Formula, Symmetry, Functional, Result
Fe2TiO4, "C2/c, No. 15", r2SCAN+U, elastic constant (C46) 5.8 GPa
ordered Hf0.5Ti0.5, "Cmcm, No. 63", r2SCAN, elastic constant (C44) 56.0 GPa; elastic constant (C55) 69.4 GPa; elastic constant (C66) 49.8 GPa
SC16 GaAs, -, r2SCAN, elastic constant (C11) 136 GPa; elastic constant (C12) 34.2 GPa; elastic constant (C44) 52.0 GPa
C15H18N2, P-1, r2SCAN+rVV10, elastic constant (C24) -3.1 GPa; elastic constant (C25) 1.5 GPa; elastic constant (C26) -0.9 GPa; elastic constant (C34) -3.8 GPa; elastic constant (C35) -1.4 GPa; elastic constant (C36) 0.4 GPa
Tb3NTe3, "P21/c, No. 14", r2SCAN+rVV10, elastic constant (C11) 95.6 GPa; elastic constant (C12) 28.9 GPa; elastic constant (C13) 48.7 GPa; elastic constant (C22) 88.7 GPa; elastic constant (C23) 41.2 GPa; elastic constant (C33) 77.0 GPa
Y2ZrRh3, "P-3m1, No. 164", r2SCAN, elastic constant (C11) 186 GPa; elastic constant (C12) 115 GPa; elastic constant (C13) 106 GPa; elastic constant (C33) 166 GPa; elastic constant (C44) 31.6 GPa; elastic constant (C14) 7.2 GPa
FeV6Sb3O24, "R3, No. 146", r2SCAN+U, elastic constant (C15) 0.5 GPa
TaRh4Al5, "P4/mmm, No. 123", r2SCAN, elastic constant (C11) 360 GPa; elastic constant (C12) 115 GPa; elastic constant (C13) 145 GPa; elastic constant (C33) 286 GPa; elastic constant (C44) 129 GPa; elastic constant (C66) 97.4 GPa
Sc3NiPd2, "P4/mmm, No. 123", r2SCAN, elastic constant (C11) 173 GPa; elastic constant (C12) 88.7 GPa; elastic constant (C13) 95.0 GPa; elastic constant (C33) 171 GPa; elastic constant (C44) 45.5 GPa; elastic constant (C66) 47.0 GPa
BaPt2S4, "P21/m, No. 11", r2SCAN, elastic constant (C44) 16.2 GPa; elastic constant (C55) 23.5 GPa; elastic constant (C66) 32.1 GPa; elastic constant (C15) -10.1 GPa; elastic constant (C25) -13.0 GPa; elastic constant (C35) 0.7 GPa
Y12Rh6Sn, "Im-3, No. 204", r2SCAN, elastic constant (C11) 115 GPa; elastic constant (C12) 41.4 GPa; elastic constant (C44) 32.9 GPa
Mg5In6Ga, "Immm, No. 71", r2SCAN, elastic constant (C11) 73.4 GPa; elastic constant (C12) 35.2 GPa; elastic constant (C13) 32.1 GPa; elastic constant (C22) 75.0 GPa; elastic constant (C23) 35.0 GPa; elastic constant (C33) 76.4 GPa
double perovskite Sr2NdSbO6, -, r2SCAN, elastic constant (C44) 67.1 GPa; elastic constant (C55) 57.0 GPa; elastic constant (C66) 84.1 GPa; elastic constant (C15) -1.0 GPa; elastic constant (C25) 10.3 GPa; elastic constant (C35) -11.9 GPa
TiTa8W2, "C2/m, No. 12", r2SCAN, elastic constant (C44) 66.6 GPa; elastic constant (C55) 65.0 GPa; elastic constant (C66) 79.0 GPa; elastic constant (C15) -0.4 GPa; elastic constant (C25) 1.6 GPa; elastic constant (C35) -5.8 GPa
SrPt8P2, "C2/m, No. 12", r2SCAN, elastic constant (C11) 251 GPa; elastic constant (C12) 154 GPa; elastic constant (C13) 167 GPa; elastic constant (C22) 252 GPa; elastic constant (C23) 147 GPa; elastic constant (C33) 275 GPa
Y4MgPt, "F-43m, No. 216", r2SCAN, elastic constant (C11) 90.4 GPa; elastic constant (C12) 38.6 GPa; elastic constant (C44) 20.8 GPa
C4H12F3FeN2O4S, "P-1, No. 2", r2SCAN+rVV10, elastic constant (C45) -0.1 GPa; elastic constant (C46) 0.9 GPa; elastic constant (C56) 0.3 GPa
Ag5Au3S4, "P1, No. 1", r2SCAN, elastic constant (C11) 71.4 GPa; elastic constant (C12) 43.8 GPa; elastic constant (C13) 29.9 GPa; elastic constant (C22) 67.6 GPa; elastic constant (C23) 32.4 GPa; elastic constant (C33) 27.6 GPa
La2Pd3InGe4, "P-4m2, No. 115", r2SCAN, elastic constant (C11) 151 GPa; elastic constant (C12) 64.0 GPa; elastic constant (C13) 87.8 GPa; elastic constant (C33) 149 GPa; elastic constant (C44) 45.1 GPa; elastic constant (C66) 33.9 GPa
Zr4Rh5Ir, "C2/m, No. 12", r2SCAN, elastic constant (C44) 68.2 GPa; elastic constant (C55) 68.6 GPa; elastic constant (C66) 72.4 GPa; elastic constant (C15) 13.8 GPa; elastic constant (C25) 13.4 GPa; elastic constant (C35) -14.1 GPa
NH4Zn(HPO4)(H2PO4), "P21/c, No. 14", r2SCAN+rVV10, elastic constant (C11) 70.3 GPa; elastic constant (C12) 30.8 GPa; elastic constant (C13) 13.7 GPa; elastic constant (C22) 56.0 GPa; elastic constant (C23) 22.6 GPa; elastic constant (C33) 43.0 GPa
Y6CSe5, "C2/m, No. 12", r2SCAN, elastic constant (C44) 63.5 GPa; elastic constant (C55) 65.5 GPa; elastic constant (C66) 49.7 GPa; elastic constant (C15) -18.2 GPa; elastic constant (C25) 17.9 GPa; elastic constant (C35) 1.2 GPa
Fe13Si2, P-1, r2SCAN, elastic constant (C45) 15.4 GPa; elastic constant (C46) 22.9 GPa; elastic constant (C56) 5.1 GPa
Hf7ZrO16, P-1, r2SCAN, elastic constant (C24) 24.2 GPa; elastic constant (C25) -0.9 GPa; elastic constant (C26) 22.6 GPa; elastic constant (C34) 2.5 GPa; elastic constant (C35) -4.9 GPa; elastic constant (C36) 34.8 GPa